compound & symmetry & case & method & result \\
\hline
ordered Y$_{5}$Ge$_{1.5}$Si$_{1.5}$ & P$\bar{6}$2m & - & r2SCAN & N(E$_{F}$) 0.50 per eV per atom \\
Ca$_{6}$Cu$_{6}$BiP$_{5}$ & P$\bar{6}$2m & - & r2SCANh & theoretical band gap E$_{g}$ 0.5 eV \\
Ba$_{2}$LaAlS$_{5}$ & Cmc2$_{1}$ & at 300 K & r2SCAN+rVV10 & cubic anharmonicity of the forces at classical thermal amplitudes as a percentage of the harmonic term 20; percentage contribution of four-phonon processes to the scattering of heat-carrying phonons 8; wave-like tunneling share of κ$_{L}$ in percent 6 \\
La2Cu4AlGe3 & P-4m2 & - & r2SCAN & real part ε$_{1}$ of the complex permittivity for 633 nm light 3.5; ε$_{2}$ at 633 nm 17 \\